DFT results

Mg<sub>2</sub>ZnCu<sub>2</sub>O<sub>5</sub> (Imm2) by HSE06 hybrid DFT (remark: doubtful) -> calculated bandgap energy 1.80 eV
Fe3OF5 (Pmn21) by HSE06 hybrid DFT -> calculated bandgap energy 1.23 eV
UIrGa5 (P4/mmm), +1.5% uniaxial strain along [100], other dimensions held by HSE06 hybrid DFT -> calculated bandgap energy 0.00 eV
KInTe<sub>2</sub> (I4/mcm) by DD-RSH-CAM with spin-orbit coupling -> calculated bandgap energy 1.95 eV